First-principles data

We ran PBEsol on Pt6Ti2B (space group Fm-3m, no. 225) and found that its conventional cell volume (Z = 4) is 517.4 Å³.

We ran r²SCAN on Be3NiFe (space group Cmcm, no. 63) and found that its volume of the conventional unit cell (Z = 4) is 175.2 Å³ and its volume per atom is 8.760 Å³.

We ran r²SCAN on Rh3TaSi (space group C2/m, no. 12) and found that its volume of the conventional unit cell (20 atoms) is 280.6 Å³.

We ran rev-vdW-DF2 on TiHf3Se5Te3 (space group P3m1, no. 156) and found that its unit-cell volume is 310.5 Å³ and its number of atoms in the cell is 12.

We ran PET-OMAD-S (machine-learned potential) on Al3In4N6Sb (space group R3m, no. 160) and found that its volume of the conventional unit cell (hexagonal axes, 42 atoms) is 643.6 Å³.

We ran optB88-vdW on MgAgAs-type SnAuLu and found that its cell volume (12 atoms) is 295.1 Å³.

We ran r²SCAN on Fe2SiGe (space group P21, no. 4) (remark: doubtful) and found that its unit cell volume (8 atoms) is 93.56 Å³ and its volume per atom is 11.70 Å³.

We ran r²SCAN on strontium zinc oxysulfide (SrZnOS) (space group P63mc, no. 186) and found that its unit cell volume (Z = 2) is 153.4 Å³.

We ran r2SCAN+rVV10 on actinium oxyfluoride (AcOF) (space group R-3m, no. 166) and found that its volume of the unit cell (hexagonal axes) is 315.9 Å³ and its number of formula units Z is 6.

When Y2AgAl3 (space group R-3m) is calculated with r²SCAN, the unit-cell volume (hexagonal axes, Z = 3) is 365.2 Å³.

When rock salt columbium carbide is calculated with r²SCAN, the unit cell volume (Z = 4) is 89.99 Å³ and the volume per atom is 11.25 Å³.

When BiSc4TeS2 (space group Pmmm, no. 47) is calculated with r²SCAN, the volume of the conventional unit cell (8 atoms) is 179.8 Å³.

When MgNi2As2 (space group C2/m) is calculated with r²SCAN, the conventional cell volume is 153.7 Å³ and the number of atoms in the cell is 10.

When Ba2MoN2 (space group P-6) is calculated with r²SCAN, the cell volume V (Z = 6) is 810.9 Å³ and the volume per atom is 27.03 Å³.

We ran PBEsol on ZnB12O24H10 (space group P21/c, no. 14) and found that its volume of the unit cell (Z = 2) is 835.7 Å³.

We ran r²SCAN on ScAg3F7 (space group Cm, no. 8) and found that its cell volume V (Z = 2) is 309.1 Å³.

We ran PBE on SnZrBa2O6 (space group P4/mmm, no. 123) and found that its volume of the conventional unit cell is 149.4 Å³ and its number of formula units Z is 1.

We ran vdW-DF on Cr2ZnC (space group R-3m) and found that its unit cell volume (hexagonal axes, Z = 3) is 139.1 Å³.

We ran SevenNet-l3i5 (machine-learned potential) on ScLaZnO4 (space group I4mm, no. 107) and found that its volume of the conventional unit cell (14 atoms) is 180.9 Å³.

When MgMnFeS3 (space group Cc) is calculated with r2SCAN+rVV10, the cell volume V is 501.8 Å³ and the number of atoms in the cell is 24.

When Ga3N2Sb (space group P63mc) is calculated with PBEsol, the unit cell volume (12 atoms) is 192.3 Å³.

When Be2CaSi2 (space group I4/mmm, no. 139) is calculated with PBEsol, the conventional cell volume is 147.1 Å³, the number of atoms in the cell is 10 and the volume per atom is 14.71 Å³.

When Au5SiSb (space group P4/mmm, no. 123) is calculated with vdW-DF2, the unit cell volume is 153.8 Å³ and the number of atoms in the cell is 7.

We ran PBE+D3(BJ) on PtSnS2Se2 (space group P2/m, no. 10) and found that its conventional cell volume (6 atoms) is 129.5 Å³.